- Ta2NbSiC4 in P3m1: r²SCAN unit-cell volume (Z = 1) 105.4 Å³, volume per atom 13.18 Å³
- Na2SCl4IBr in I4: r²SCAN cell volume 529.0 Å³, number of atoms in the cell 18
- HfTaIr2 in Pm: r²SCAN+SOC volume of the conventional unit cell (4 atoms) 68.26 Å³
- HfPtNi2Si4 in Pm: r²SCAN cell volume (8 atoms) 115.2 Å³
- NaHg2AlO4 in P2/c: r²SCAN unit cell volume (16 atoms) 252.8 Å³, volume per atom 15.80 Å³
- LaScO3 in C2/m: PBE volume of the unit cell (20 atoms) 287.5 Å³
- CdI2-type FeBr2 in P-3m1: rVV10 unit cell volume (Z = 1) 75.09 Å³
- HfSn2PtSe8 in C2/m: PBEsol conventional cell volume 603.5 Å³, number of formula units Z 2
- ScTi2W2MoC6 in P6_3/mmc: r²SCAN cell volume V (24 atoms) 249.8 Å³
- InGaAsSb in R3m: PET-OMat-S (machine-learned potential) conventional cell volume (hexagonal axes) 357.6 Å³, number of formula units Z 3
- LiBiO2 in R-3m: PBEsol unit cell volume (hexagonal axes, Z = 3) 159.3 Å³, volume per atom 13.28 Å³
- Ge2AsP in I4_1md: r²SCAN volume of the conventional unit cell 305.4 Å³, number of atoms in the cell 16, volume per atom 19.09 Å³